DFT results

- molybdenite (molybdenum disulphide) [P63/mmc], selenium-on-sulfur substitution neighboring a fluorine-on-sulfur substitution: r2SCAN energy of the lowest-lying structure found with net charge +1 and pair distance 4.44 Å, referenced to the closest pair -0.02 eV, energy of the lowest-lying structure found with net charge +1 and pair distance 4.77 Å, referenced to the closest pair 0.02 eV
- wurtzite ZnO [P63mc], Al on Zn's site next to Cu on Zn's site: r2SCAN energy of the lowest-lying structure found with net charge 0 and pair distance 4.56 Å, referenced to the closest pair 0.19 eV
- alpha-quartz silicon dioxide [P3221], fluorine-on-oxygen substitution neighboring a boron-on-silicon substitution: r2SCAN energy of the lowest-lying structure found with net charge 0 and pair distance 3.53 Å, referenced to the closest pair 2.21 eV, energy of the lowest-lying structure found with net charge 0 and pair distance 3.62 Å, referenced to the closest pair 2.43 eV
- rutile GeO2 [P42/mnm], F on O's site next to Ga on Ge's site: r2SCAN energy of the lowest-lying structure found with net charge 0 and pair distance 3.35 Å, referenced to the closest pair 0.40 eV, energy of the lowest-lying structure found with net charge 0 and pair distance 3.45 Å, referenced to the closest pair 0.36 eV, energy of the lowest-lying structure found with net charge 0 and pair distance 3.93 Å, referenced to the closest pair 0.45 eV, energy of the lowest-lying structure found with net charge 0 and pair distance 4.33 Å, referenced to the closest pair 0.37 eV, energy of the lowest-lying structure found with net charge 0 and pair distance 4.41 Å, referenced to the closest pair 0.41 eV
- beta-Si3N4 [P63/m], B on Si's site next to Mg on Si's site: r2SCAN energy of the lowest-lying structure found with net charge -3 and pair distance 3.89 Å, referenced to the closest pair -0.12 eV
- 4H-silicon carbide, vacant carbon site neighboring a gallium-on-silicon substitution: r2SCAN energy of the lowest-lying structure found with net charge -1 and pair distance 3.61 Å, referenced to the closest pair 0.76 eV
- cubic yttria, fluorine-on-oxygen substitution neighboring an aluminum-on-yttrium substitution: r2SCAN energy of the lowest-lying structure found with net charge +1 and pair distance 4.0 Å, referenced to the closest pair 0.55 eV, energy of the lowest-lying structure found with net charge +1 and pair distance 4.22 Å, referenced to the closest pair 0.62 eV, energy of the lowest-lying structure found with net charge +1 and pair distance 4.47 Å, referenced to the closest pair 0.58 eV, energy of the lowest-lying structure found with net charge +1 and pair distance 4.49 Å, referenced to the closest pair 0.56 eV, energy of the lowest-lying structure found with net charge +1 and pair distance 4.5 Å, referenced to the closest pair 0.56 eV, energy of the lowest-lying structure found with net charge +1 and pair distance 4.51 Å, referenced to the closest pair 0.58 eV
- wurtzite GaN [P63mc], Zn on Ga's site next to a vacancy of N: r2SCAN energy of the lowest-lying structure found with net charge +2 and pair distance 3.23 Å, referenced to the closest pair 0.74 eV, energy of the lowest-lying structure found with net charge +2 and pair distance 3.73 Å, referenced to the closest pair 0.90 eV, energy of the lowest-lying structure found with net charge +2 and pair distance 3.74 Å, referenced to the closest pair 0.93 eV, energy of the lowest-lying structure found with net charge +2 and pair distance 4.54 Å, referenced to the closest pair 0.90 eV